First-principles data

Na3MnIn3S8 (space group R-3m) by r²SCAN shifted to the HSE06 gap → refractive index n (λ → ∞) 2.56, high-frequency dielectric constant 6.55, index of refraction at 589 nm 3.04, optical anisotropy Δn in the long-wavelength limit 0.248, optical birefringence at 589 nm 0.852, direct absorption edge (α = 1 μm⁻¹) 1.69 eV
MnGeS$_3$ (space group P6$_3$/mmc) by r²SCAN+rVV10 → volumetric mass density 3.73 g/cm3, decomposition energy (negative if stable) 189 meV per atom, cohesive energy per atom 3.85 eV/atom, electronic DOS g(E$_F$) 0.17 per eV per atom
I41/amd Sn(100) on Fd-3m NdMg2(100) by r²SCAN+rVV10 → work of separation W$_{sep}$ 2.08 J/m², shortest interatomic distance across the interface 2.95 angstrom, V$_{CPD}$ 0.971 eV
BaSi$_2$P$_2$ (space group P4$_2$mc), at a temperature of 600 K by DFT (r2SCAN) → κ$_L$ 1.7 W/mK, lattice thermal conductivity κ$_l$ in the absence of isotopic disorder 1.7 W/mK, lattice thermal conductivity at a crystallite size of 100 nm 1.1 W/mK, lattice thermal diffusivity α$_L$ 0.98 mm²/s, C$_V$/V 1.69 MJ/(m³ K), mode-heat-capacity-weighted average anharmonic linewidth as a percentage of frequency 2.7
ZrHfCa$_2$N$_4$ (space group P2/m), hole transport by r²SCAN + spin-orbit coupling (remark: The undoped crystal's own electrons and holes change the coefficient by 10 μV/K or more up to 10¹⁸ per cm³ at 900 K, and the second set's often at heavier doping and lower temperature too. Those values hang on the gap, and on giving electrons and holes the same relaxation time. r2SCAN usually makes a gap too narrow. HSE06 gives these bands a gap of 1.37 eV) → thermoelectric power at room temperature and a carrier density of 1e+18 cm⁻³ 444 uV/K, thermoelectric power at room temperature and a carrier density of 1e+19 cm⁻³ 258 uV/K, thermoelectric power at room temperature and a carrier density of 1e+20 cm⁻³ 113 uV/K, thermoelectric power at room temperature and a carrier density of 1e+21 cm⁻³ 38 uV/K
NiMnTe$_4$ (space group P2/m) by hybrid DFT (HSE06) → total magnetic moment per atom 0.60 Bohr magnetons per atom
quartz (silicon dioxide) (space group P3$_2$21), substitutional aluminum impurity at the silicon site by hybrid DFT (HSE06) (remark: shallow levels aren't counted) → highest stable charge state 1 e, most negative stable charge state -1 e
ZnGa$_2$S$_4$ (zinc thiogallate) (space group I-42d) by hybrid DFT (HSE06) → theoretical band gap 2.90 eV
BiMgO3 (space group R-3) by DFT (r2SCAN) → electron Fröhlich coupling constant 1.70, electron polaron binding energy 94 meV, polaron mass for electrons 0.99 m0, valence-band Fröhlich constant 2.91, polaron binding energy for holes 164 meV, hole-polaron mass m$_{pol}$ 4.0 m0
ZnMg$_2$O$_3$ (space group Cmc2$_1$) by DFT (r2SCAN) → largest longitudinal piezoelectric stress constant 1.53 C/m², piezoelectric coefficient d$_{33}$ maximized over crystal orientation 18.1 pC/N, maximum shear piezoelectric coefficient d 21.7 pC/N, magnitude of the hydrostatic piezoelectric coefficient d$_h$ 2.4 pC/N, maximum longitudinal g coefficient 176 mV m/N, largest squared electromechanical coupling coefficient for thickness vibration 17.5 %
ZnNiBaF$_6$ (space group P312) by WC → largest atomic spin magnetic moment 1.661 Bohr magnetons
Ga$_2$CuAsS$_2$ (space group I-4m2) by hybrid DFT (HSE06) → valence band complexity factor N$_v$*K* from HSE06 1.2, minimum effective mass of holes over all directions at the HSE06 level 0.62 m0, HSE06 hole effective mass along the heaviest direction 0.78 m0, HSE06 minimum direct VB1–VB2 splitting near the VBM 0.03 eV, assured HSE06 complexity factor for holes 1.2, assured HSE06 hole DOS effective mass 0.77 m0
CuV$_2$Sb$_3$ (space group P-4m2) by DFT (r2SCAN) → unscreened Drude plasma energy 2.77 eV, lowest unscreened intraband plasma energy over electric-field directions 1.41 eV, energy of the lowest-lying plasmon 17.52 eV, solar absorptivity of the opaque material 49 %, visible light transmittance of a 10 nm film 17 %, spectral extent of optical hyperbolicity 0.02 eV
Y2Pt3Al9 (space group C2/c) by DFT (r2SCAN) → EFG V$_{zz}$ (Y) -1.55 ×10²¹ V/m², quadrupole asymmetry parameter for yttrium 0.27
Ir$_8$MoCr (space group P4/m) by PET-OMat-S (machine-learned potential) → lowest optical phonon frequency at Γ (imaginary shown as negative) 106.1 cm-1
chalcopyrite silver aluminium sulfide (space group I-42d), substitutional phosphorus impurity at the sulfur site by r²SCAN with HSE06 band edges → (+/0) charge transition level above the VBM 0.46 eV, donor ionization energy (+/0) 2.69 eV, acceptor ionization energy (0/-) 1.55 eV, (0/-) charge transition level below the CBM 1.60 eV
V$_2$MgO$_4$ (space group I4$_1$/amd) by DFT (r2SCAN) → total magnetic moment per atom 0.00 Bohr magnetons per atom
ZnNiSc (space group Pnma) by DFT (r2SCAN) → formation enthalpy -0.46 eV/atom
Pb2Cd2S3Se (space group P4/mmm) by MACE-MPA-0 (machine-learned potential) → arithmetic mean of the Voigt and Reuss shear moduli 24.38 GPa, VRH Young's modulus 63.17 GPa, elastic stiffness c11 97.13 GPa, elastic stiffness c12 23.29 GPa, elastic stiffness c13 30.54 GPa, elastic stiffness c33 101.6 GPa
MnFe3B3 (space group Pnma), j: 0.68, double counting: fixed, bands: pbesol, kelvin: 600 by PBEsol+DMFT at 600 K with J = 0.68 eV and a fixed double counting → relative DMFT spectral weight of the magnetic ions at the poorer gap edge (taken as 0 for no gap or a gap set by a wide band) 0.00 %
CdKSb (space group P4/nmm) by r²SCAN + spin-orbit coupling (remark: The undoped crystal's own electrons and holes change the coefficient by 10 μV/K or more up to 10²⁰ per cm³ at 300 K, up to 10²⁰ at 600 K and up to 10²⁰ at 900 K, and the second set's often at heavier doping and lower temperature too. Those values, of which some even have their sign reversed, hang on the gap, and on giving electrons and holes the same relaxation time. r2SCAN usually makes a gap too narrow. HSE06 gives these bands a gap of 0.14 eV) → S (undoped, 300 K) -38 uV/K, S (undoped, 600 K) -38 uV/K, S (undoped, 900 K) -32 uV/K
Ag$_2$GeO$_3$ (silver metagermanate) (space group Pbcm) by hybrid DFT (HSE06) → theoretical band gap 1.63 eV [lab value: Ag2GeO3 (phase not stated): band gap 1.8 eV]
NaCl-type yttrium monosulfide by DFT (r2SCAN) → mean interband ε″ (800–2500 nm) 1.7
PbHgSe2 (space group Amm2), at 4 GPa by DFT (LDA) → volume per atom 22.9 Å^3/atom
CaGd2MgAlSi3O11N (space group F222), site: Gd5 by r²SCAN+U ΔSCF, scaled to measurement → estimated position of the lowest-energy 4f–5d absorption of trivalent cerium 1.90 eV
C$_8$H$_{10}$N$_4$OS$_2$ (space group P2$_1$) by r²SCAN+rVV10 → C 2p orbital occupancy per atom 2.5, occupied C 2p band center relative to the valence band maximum -5.98 eV, H 1s orbital occupancy per atom 0.6, occupied H 1s band center relative to the valence band maximum -6.43 eV, O 2p orbital occupancy per atom 4.6, occupied O 2p band center relative to the valence band maximum -4.19 eV
Rh$_9$VHf$_2$ (space group P-3m1) by DFT-PBEsol → compression modulus 258 GPa
AuK$_2$P (space group Cmcm), substitutional sulfur impurity at the phosphorus site by DD-RSH-CAM → (+/0) charge transition level above the VBM 1.91 eV, donor ionization energy (+/0) 0.04 eV
HgAg$_2$SiSe$_4$ (space group Pmn2$_1$) by r²SCAN+rVV10 → total magnetic moment per atom 0.00 Bohr magnetons per atom
BiSc$_3$B$_4$O$_{12}$ (space group R32) by DFT (r2SCAN) → maximum electronic contribution to the Pockels coefficient 1.26 pm/V
PtHfY (space group Pnma) by DFT (r2SCAN) → optical absorption per unit volume of a small spherical particle in water between 400 and 700 nm 17 μm²/μm³, optical absorption per unit volume of a small spherical particle in water between 700 and 1350 nm 6.3 μm²/μm³
HfSeS (space group P3m1), at a temperature of 300 K by r²SCAN+rVV10 → cubic-to-harmonic force ratio in percent at classical thermal displacements 17, Γ$_{4ph}$ as a percentage of Γ$_{total}$ for heat-carrying phonons 7, percentage of κ$_{lat}$ carried by phonon coherences 0.00